DFT results

## FeTaO4 (space group Pna21)
r2SCAN+U results
magnetic moment: 0.00 μ_B/atom

## NbTi3C (space group C2/m)
r2SCAN results
magnetic moment: 0.00 μ_B/atom

## Pt2Cu3Bi2Sb4 (space group P-3m1)
r2SCAN+D4 results
magnetic moment: 0.00 μ_B/atom

## InFe2Y2 (space group Cmmm)
r2SCAN results
magnetic moment: 0.80 μ_B/atom

## HgCu2GeTe4 (space group I-4)
r2SCAN+rVV10 results
magnetic moment: 0.00 μ_B/atom

## VCdAg2Te4 (space group I-42m)
TM results
magnetic moment: 0.13 μ_B/atom

## ordered Cs0.5Rb0.5FeCl4 (space group C2/m)
r2SCAN+U+rVV10 results
magnetic moment: 0.00 μ_B/atom

## PdCoY3 (space group P21/m)
r2SCAN results
magnetic moment: 0.00 μ_B/atom

## BeZn2O3 (space group Cmc21)
r2SCAN results
magnetic moment: 0.00 μ_B/atom

## VMg2N3 (space group Cmc21)
r2SCAN+rVV10 results
magnetic moment: 0.00 μ_B/atom

## Au5Cr (space group Cmmm), -0.75% isotropic strain within the (001) plane
HSE06 results
magnetic moment: 0.00 μ_B/atom

## SnBe2Ag2S5 (space group P21/c)
r2SCAN+rVV10 results
magnetic moment: 0.00 μ_B/atom

## InFeLa4 (space group Immm)
r2SCAN results
magnetic moment: 0.00 μ_B/atom

## Cd3AsO7B (space group Pna21)
r2SCAN results
magnetic moment: 0.00 μ_B/atom

## ordered Ba0.2Sr0.8O (space group C2/m)
r2SCAN+U results
magnetic moment: 0.00 μ_B/atom

## BeZr2As (space group P21/m)
r2SCAN results
magnetic moment: 0.00 μ_B/atom

## Li4V2F9 (space group P-3c1)
r2SCAN results
remark: the magnetic order is undecided
magnetic moment: 0.33 μ_B/atom

## InAg2Gd (space group Fm-3m)
r2SCAN results
magnetic moment: 0.00 μ_B/atom

## MgCrTi(PO4)3 (space group R3c)
r2SCAN+U results
magnetic moment: 0.17 μ_B/atom

## Fe3MnB4 (space group C2/c)
HISS results
magnetic moment: 1.26 μ_B/atom

## TlNi5 (space group Cmmm)
PBEsol+SOC results
magnetic moment: 0.22 μ_B/atom

## Na2Zn3Sn2S8 (space group Pc)
r2SCAN results
magnetic moment: 0.00 μ_B/atom

## Au2Cl13 (space group P-1)
r2SCAN+rVV10 results
magnetic moment: 0.07 μ_B/atom

## SnHgTeO6 (space group P-31c)
r2SCAN results
magnetic moment: 0.00 μ_B/atom

## PtSrF6 (space group R-3m)
r2SCAN results
magnetic moment: 0.00 μ_B/atom

## In2PdNa3O6 (space group C2/m)
r2SCAN results
magnetic moment: 0.00 μ_B/atom

## UFe2Rb2S4 (space group C2/m)
r2SCAN results
magnetic moment: 0.44 μ_B/atom

## Nb3Se3S (space group P63/m)
r2SCAN+rVV10 results
magnetic moment: 0.00 μ_B/atom

## PtUGe (space group Imm2)
r2SCAN results
magnetic moment: 0.00 μ_B/atom

## MnCsSbSe3 (space group Cmc21)
r2SCAN+rVV10 results
magnetic moment: 0.00 μ_B/atom

## Ti6Sb2S (space group P-62m)
r2SCAN results
magnetic moment: 0.08 μ_B/atom

## Cu2NiSc (space group I4/mmm)
r2SCAN results
magnetic moment: 0.00 μ_B/atom